Calculated properties

- Mn3Al2B2 (space group Cmmm): PBEsol unit cell volume 137.6 Å³, number of atoms in the cell 14
- Zr₂PdCu (space group P4/mmm, No. 123): WC unit cell volume 69.94 Å³, number of atoms in the cell 4
- Th₄AuAs₃ (space group R3̄m, No. 166): r2SCAN+rVV10 unit cell volume (hexagonal axes) 654.0 Å³, number of formula units Z 3
- SbFeO3 (space group R3m): PBE unit cell volume (hexagonal axes) 202.1 Å³, number of formula units Z 3
- iron orthovanadate (FeVO₄) (space group Cmmm, No. 65): PBEsol unit cell volume 109.5 Å³, number of atoms in the cell 12
- rock-salt indium mononitride: PBEsol cell volume V (Z = 4) 100.6 Å³
- Sn5Ge4Si3 (space group P3m1): SCAN+rVV10 cell volume 317.2 Å³, number of atoms in the cell 12
- Ba₄SbAs (space group P4/mmm, No. 123): r2SCAN+SOC unit-cell volume 259.9 Å³, number of formula units Z 1
- C₃₄H₄₂N₆NiS₄ (space group P1̄, No. 2): HSE06+D3(BJ) (remark: doubtful: the cell isn't fully relaxed) volume of the conventional unit cell 868.6 Å³, number of formula units Z 1, volume per atom 9.984 Å³
- Pd₃Ag₂Sb (space group Cmmm, No. 65): PBEsol (remark: doubtful: it relaxed to a cell whose proportions differ from the given one's by over 8%) unit cell volume 194.8 Å³, number of atoms in the cell 12
- TaNbCN (space group R3m): LDA cell volume (hexagonal axes, 12 atoms) 128.2 Å³
- SrPb₂(PF₆)F₅ (space group P1, No. 1): LDA unit-cell volume (15 atoms) 225.8 Å³
- Sc₂AsPSe₆Te₂ (space group P1, No. 1): PBEsol cell volume 323.7 Å³, number of atoms in the cell 12
- BaCa₂P₂ (space group P3̄m1, No. 164): r²SCAN unit cell volume 154.5 Å³, number of atoms in the cell 5
- RuSi₂ (space group Fm3̄m, No. 225): LDA volume of the unit cell (Z = 4) 176.2 Å³
- Ga₂B₂AsBi₃ (space group C2, No. 5): LDA unit cell volume 368.6 Å³, number of formula units Z 2, volume per atom 23.04 Å³
- Rh₂PtInB (space group P4/mmm, No. 123): r2SCAN+rVV10 unit cell volume 70.44 Å³, number of formula units Z 1
- murdochite-type Ni₆MnO₈: MACE-MPA-0 (machine-learned potential) (remark: not the ground state) volume of the conventional unit cell (Z = 4) 608.0 Å³, volume per atom 10.13 Å³
- BaMg₂Ir₂ (space group I4/mmm, No. 139): r²SCAN volume of the conventional unit cell (10 atoms) 221.4 Å³
- TbFeAg (space group Pnma, No. 62): PBE conventional cell volume (12 atoms) 238.7 Å³
- In₅AlN₄P₂ (space group P3m1, No. 156): PBEsol volume of the conventional unit cell (12 atoms) 209.8 Å³
- TaWTi2C4 (space group P3m1): PET-OMat-S (machine-learned potential) cell volume (Z = 1) 87.13 Å³
- TaRuFe₄ (space group F4̄3m, No. 216): PBEsol cell volume V (24 atoms) 287.4 Å³
- Hg₂B₆O₁₁ (space group P1, No. 1): PBE unit cell volume 695.6 Å³, number of atoms in the cell 19